First-principles data

MgCdZn2Te4 (space group Cm) | MACE-MPA-0 (machine-learned potential) | unit cell volume 522.4 Å³ | number of formula units Z 2
AlSm3O6 (space group Cmc21) | r²SCAN | unit cell volume (40 atoms) 560.8 Å³